[r²SCAN+rVV10] SrAgCrTe3 [No. 11]: volume = 27.2 Å³ per atom
[AM05] TaNbSi2P2 [No. 99]: theoretical band gap = 0.00 eV